Calculations on Cu9Au2Ge (space group No. 123) with DFT-r2SCAN yield a mean atomic volume of 13 Å³ per atom.

Calculations on Sb2AlAs3 (space group No. 164) with MS1 yield a calculated Eg of 0.0 eV.

With r2SCAN-L, we obtain for SrBaBr2 (space group R-3m) (on the lattice of SrCaBr2) a calculated Eg of 0.0 eV.

With DFT (LDA), we obtain for YV2Ge2 (space group No. 139) an E_f of -0.6 eV per atom.

With DFT-r2SCAN, we obtain for In3Bi3Se7S (space group No. 160) (ε_biax = +0.75% in the (11-20) plane) a mean atomic volume of 30 Å³ per atom.

Calculations on Ag4In4Se5S3 (space group P1) (+2% biaxial strain in the (001) plane, other dimensions held) with GW (G0W0 from r2SCAN) yield a calculated Eg of 0.9 eV.

With DFT-HSE06, we obtain for F(S) in AgCuHgGeS4 (space group No. 82) a trap level Et − Ev (0/+1) of 1.04 eV and a trap depth Ec − Et (0/+1) of 0.00 eV.

With DFT-HSE06, we obtain for Vac(O) in β-Cs2I4O11 (4e site (0.4, 0.03, 0.61)) a trap level Et − Ev (0/+2) of 1.86 eV and a trap depth Ec − Et (0/+2) of 2.47 eV.

Calculations on a Ba3InO(111) slab (space group No. 221) (outermost layer O, subsurface Ba3In) with r2SCAN+rVV10 yield a vacuum work function of 2.5 eV.

With DFT-r2SCAN, we obtain for LaPdPtIn (space group No. 164) a calculated Eg^SOC of 0.00 eV.

Calculations on P-phase Cu2MoS4 with HSE06 + spin-orbit coupling yield an electrical conductivity per relaxation time σ/τ of the undoped material at 900 K of 0.00015 ×10¹⁸ per Ω m s.

With DFT-r2SCAN, we obtain for ScHf2Pd3 (space group P4/mmm) an imaginary part of the interband dielectric function at 0.5 eV of 67, an imaginary part of the interband dielectric function at 0.75 eV of 31, an imaginary part of the interband dielectric function at 1 eV of 19, an imaginary part of the interband dielectric function at 1.25 eV of 12, an imaginary part of the interband dielectric function at 1.5 eV of 10 and an imaginary part of the interband dielectric function at 2 eV of 6.7.